First-principles data

GGA-PBE gives Sn2SiGeO8 (space group No. 71) a unit cell volume of 256.3 Å³ and a number of formula units Z of 2.

HSE06 hybrid DFT predicts that ReLiO4 (space group No. 63) has a unit cell volume of 340.1 Å³, a number of atoms in the cell of 24 and a volume per atom of 14.17 Å³.

r²SCAN+rVV10 predicts that Na2PSe2S (space group No. 12) has a unit cell volume (24 atoms) of 585.4 Å³.

r2SCAN meta-GGA predicts that ZnNa2GeS4 (space group No. 82) has a unit cell volume (Z = 2) of 363.2 Å³.

PET-OMAD-S (machine-learned potential) predicts that SnAuCu (space group No. 139) has a unit cell volume (12 atoms) of 212.1 Å³ and a volume per atom of 17.68 Å³.

r2SCAN meta-GGA gives La8O5N3 (space group No. 166) a unit cell volume (hexagonal axes) of 844.3 Å³ and a number of formula units Z of 3.

r2SCAN meta-GGA predicts that Ga6Y (space group No. 125) has a unit cell volume (14 atoms) of 263.8 Å³ and a volume per atom of 18.84 Å³.

r2SCAN meta-GGA predicts that GaAu2Mg4 (space group No. 166) has a unit cell volume (hexagonal axes) of 407.8 Å³ and a number of atoms in the cell of 21.